Calculated properties

| Formula | Space group | Theory | Remark | Result |
|---|---|---|---|---|
| Co5ZnSr12Si12O42 | P1 | r2SCAN+U | - | cell volume 999.4 Å³; number of formula units Z 1 |
| MoTaC2 | P-6m2 | HSE | - | cell volume (4 atoms) 42.91 Å³ |
| ZrSiGe2 | P-4m2 | r²SCAN | - | cell volume 400.4 Å³; number of atoms in the cell 16 |
| MgZr4SiC2 | P-6m2 | SevenNet-0 (machine-learned potential) | - | cell volume 142.4 Å³; number of atoms in the cell 8 |
| BaHf4N6 | Cmcm | r²SCAN | - | cell volume 596.2 Å³; number of atoms in the cell 44; volume per atom 13.55 Å³ |
| TaSn3C | Pm-3m | r²SCAN | - | cell volume 98.37 Å³; number of atoms in the cell 5; volume per atom 19.67 Å³ |
| Pb7Sn2Si | Cm | r²SCAN | - | cell volume 759.6 Å³; number of atoms in the cell 20; volume per atom 37.98 Å³ |
| MoPt3Se6Te2 | Pmm2 | rev-vdW-DF2 | - | cell volume (Z = 1) 263.3 Å³ |
| OsZrGe | P-62m | r²SCAN | - | cell volume 149.6 Å³; number of atoms in the cell 9; volume per atom 16.62 Å³ |
| Al2GaP3 | P3m1 | PET-OMat-S (machine-learned potential) | - | cell volume (Z = 2) 250.5 Å³; volume per atom 20.88 Å³ |
| SnLa3 | Pm-3m | GGA-PBEsol | - | cell volume (Z = 1) 120.9 Å³ |
| Hf4O2N3 | Cm | r²SCAN | - | cell volume 218.8 Å³; number of atoms in the cell 18 |
| ZnAg2SiTeS3 | Cm | r2SCAN+rVV10 | - | cell volume (Z = 2) 357.4 Å³ |
| Fe2Zr4As3 | Amm2 | PET-OMat-S (machine-learned potential) | - | cell volume (Z = 2) 311.1 Å³ |
| Al5CuNi2 | R3m | r²SCAN | - | cell volume (hexagonal axes) 345.8 Å³; number of formula units Z 3 |
| In2TiSc5N2 | I4/mmm | PET-OMat-S (machine-learned potential) | - | cell volume (Z = 2) 347.0 Å³; volume per atom 17.35 Å³ |
| Ni3CuMo2Ti6 | I4mm | r2SCAN+rVV10 | - | cell volume (Z = 2) 340.5 Å³ |
| SnMgPb2S4 | R-3m | LDA | - | cell volume (hexagonal axes, Z = 3) 538.8 Å³ |
| Mg2CaAs2 | P-3m1 | r²SCAN | - | cell volume 116.4 Å³; number of formula units Z 1; volume per atom 23.29 Å³ |
| ScBiTe3 | Pnma | r2SCAN+rVV10 | - | cell volume (20 atoms) 658.8 Å³ |
| IrCr3N | Pm-3m | r²SCAN | doubtful: the cells may be in different spin or electronic states, so their differences needn't come from the stated change | cell volume (Z = 1) 54.30 Å³ |
| ZrNiSi2 | Pmn21 | LDA | - | cell volume 109.4 Å³; number of formula units Z 2 |
| B2 OsTi | - | LDA | - | cell volume (Z = 1) 28.09 Å³ |
| germanium dioxide | R32 | rigid-ion Morse (force field) | - | cell volume (hexagonal axes) 547.2 Å³; number of formula units Z 9 |